Computed values

Na4Ru(NO2)6·H2O (C2/c) was studied in DFT-r2SCAN, where its field gradient Vzz (Ru) equals 3.07 ×10²¹ V/m², its field gradient's asymmetry (Ru) equals 0.30, its quadrupole coupling size (Ru) equals 34.1 MHz, its highest NQR line (Ru) equals 10.1 MHz, its field gradient Vzz (H) equals 3.69 ×10²¹ V/m² and its field gradient's asymmetry (H) equals 0.10.
Sr3Ga2Ge4 (C2/m) was studied in DFT-r2SCAN, where its states at the Fermi level equals 0.072 per eV per atom.
Electrons in jeremejevite Al6(BO3)5F3 was studied in HSE06+SOC, where its highest power factor over relaxation time (300 K) equals 3.1 ×10¹⁰ W/(m K² s), its highest power factor over relaxation time (600 K) equals 7.9 ×10¹⁰ W/(m K² s) and its highest power factor over relaxation time (900 K) equals 12 ×10¹⁰ W/(m K² s).
RbAu2PS4 (I222) was studied in r2SCAN+rVV10, where its electrons per atom (filled shells, Rb 4p) equals 6.0, its band centre from the valence band top (filled shells, Rb 4p) equals -10.72 eV, its electrons per atom (filled shells, Au 5d) equals 9.6, its band centre from the valence band top (filled shells, Au 5d) equals -3.31 eV, its electrons per atom (filled shells, P 3p) equals 2.8 and its electrons per atom (filled shells, S 3p) equals 4.6.
Y8As3Se5 (R-3m) was studied in DFT-r2SCAN, where its colour CIELAB (L*) equals 39, its colour CIELAB (a*) equals 4, its colour CIELAB (b*) equals -21 and its colour CIELAB (C*) equals 22.
K2AgBi (100) (Cmcm) (top layer K, then AgBi) was studied in r2SCAN+rVV10, where its empty surface states below conduction bottom equals 0.19 eV and its tensile surface stress averaged over directions equals 0.4 N/m.
PdNiGe (P4/nmm) (-0.75% biaxial strain parallel to (110)) was studied in MGGAC, where its density of states within about 0.2 eV of the Fermi level equals 0.160 states/eV per atom.
The 237Np Mössbauer spectrum of KZn2NpCl8 (R-3) was studied in DFT-r2SCAN, where its isomer shift against NpAl2 (Np) equals 31 mm/s.
The Tm_Cd defect in Cd2GeSiAs4 (I-4) (growth environment most conducive to this defect, lattice site 2c (0, 0.5, 0.25)) was studied in r2SCAN+rVV10 with HSE06 band edges, where its formation energy with Fermi level in mid gap equals 1.86 eV.
Within DFT-HSE06, MoPt3 (Pm-3m) (remark: doubtful: it includes the strain energy of another functional's geometry) is found to have a formation energy of -0.22 eV per atom.
Within r2SCANh, GdSiO (C2/m) is found to have a volume of 17.8 Å³ per atom.
Within r2SCAN+rVV10, Sr6Bi2AsSe (P2_1/c) is found to have a quadrupole coupling size (As) of 39.2 MHz, a highest NQR line (As) of 22.0 MHz, a field gradient Vzz (Se) of -4.55 ×10²¹ V/m² and a field gradient's asymmetry (Se) of 0.83.